Calculated properties

Formula & Space group & Method & Cell volume (Z = 4) [Å³] & Volume per atom [Å³] \\
\hline
orthorhombic Pb$_2$OBrF & Cmme, no. 67 & r²SCAN & 441.8 & 22.09 \\